DFT results

Within r²SCAN, Ta3Nb2Mo in P21/m is found to have an electrons per atom (filled shells, Ta 5d) of 3.9, a band centre from the Fermi level (filled shells, Ta 5d) of -1.88 eV, an electrons per atom (filled shells, Nb 4d) of 4.3, a band centre from the Fermi level (filled shells, Nb 4d) of -1.72 eV, an electrons per atom (filled shells, Mo 4d) of 5.3 and a band centre from the Fermi level (filled shells, Mo 4d) of -1.99 eV.
La2Mg4IrPt in Amm2 was studied in r²SCAN, where its electrons per atom (filled shells, Pt 5d) equals 9.2 and its band centre from the Fermi level (filled shells, Pt 5d) equals -3.49 eV.